Simulation summary

GGA-PBEsol predicts that ScCoO₃ [R3̄c] has a volume of the conventional unit cell (hexagonal axes, 30 atoms) of 277.4 Å³.
r²SCAN predicts that RuRhTe₄ [P2₁/c] has a volume of the conventional unit cell (Z = 2) of 270.6 Å³ and a volume per atom of 22.55 Å³.
GGA-PBEsol predicts that CuZn₂AlTe₄ [I4̄2m] has a volume of the conventional unit cell (Z = 2) of 437.8 Å³.
SOGGA11-X predicts that GaCuSO [R3m] has a volume of the conventional unit cell (hexagonal axes, Z = 3) of 182.0 Å³.
PET-OMAD-S (machine-learned potential) predicts that Hf₃TiBi₂As₂ [P3m1] has a volume of the conventional unit cell of 170.0 Å³ and a number of formula units Z of 1.
GGA-PBEsol predicts that ordered Ru₂Si₂.₂₅Ge₀.₇₅ [C2] has a volume of the conventional unit cell (40 atoms) of 563.0 Å³.
r²SCAN gives defect chalcopyrite CdAl2Te4 [I-4] a volume of the conventional unit cell of 462.6 Å³, a number of formula units Z of 2 and a volume per atom of 33.04 Å³.
r²SCAN gives TaMoCrC [P4/nmm] a volume of the conventional unit cell of 210.2 Å³ and a number of formula units Z of 4.
r²SCAN+U gives CoReO₄ [Cmmm] a volume of the conventional unit cell of 129.5 Å³, a number of atoms in the cell of 12 and a volume per atom of 10.79 Å³.
r²SCAN predicts that MgRu₂Sn [P4/mmm] has a volume of the conventional unit cell of 62.36 Å³ and a number of atoms in the cell of 4.
r²SCAN predicts that Ba₂AlGe₂ [Immm] has a volume of the conventional unit cell of 300.9 Å³ and a number of formula units Z of 2.
r²SCAN predicts that BaYCuO₃ [C2/c] has a volume of the conventional unit cell of 862.6 Å³, a number of atoms in the cell of 48 and a volume per atom of 17.97 Å³.
DFT-LDA gives LiBiO₂ [P6̄m2] a volume of the conventional unit cell of 62.07 Å³ and a number of formula units Z of 1.
PET-MAD-S 1.6 (machine-learned potential) gives BaSb [P-62m] a volume of the conventional unit cell (12 atoms) of 515.3 Å³.
r²SCAN gives Cu₂ZnSiTe₄ [I4̄] a volume of the conventional unit cell (Z = 2) of 425.3 Å³.
GGA-PBEsol predicts that RbO₃Cl [R3m] has a volume of the conventional unit cell (hexagonal axes) of 263.4 Å³, a number of formula units Z of 3 and a volume per atom of 17.56 Å³.
r²SCAN gives MnSnF4 [I41md] a volume of the conventional unit cell of 379.2 Å³ and a number of atoms in the cell of 24.
GGA-PBEsol predicts that Pb₂Th₅O₁₂ [C2/m] has a volume of the conventional unit cell of 1215 Å³ and a number of formula units Z of 4.
r²SCAN gives WPd₃Cu₂ [P4/mmm] a volume of the conventional unit cell (Z = 1) of 83.10 Å³.
r²SCAN predicts that FeIr [P6̄m2] has a volume of the conventional unit cell of 26.48 Å³ and a number of atoms in the cell of 2.
HSE gives AgCuAl₂Se₄ [Pmm2] a volume of the conventional unit cell of 186.1 Å³ and a number of atoms in the cell of 8.
r²SCAN predicts that MgPtGa₄ [Cmcm] has a volume of the conventional unit cell of 421.2 Å³, a number of atoms in the cell of 24 and a volume per atom of 17.55 Å³.
GGA-PBEsol gives HfSnO₄ [R3̄m] a volume of the conventional unit cell (hexagonal axes) of 390.0 Å³ and a number of formula units Z of 6.
r²SCAN gives ScRh₂Al [Fm3̄m] a volume of the conventional unit cell of 236.5 Å³, a number of formula units Z of 4 and a volume per atom of 14.78 Å³.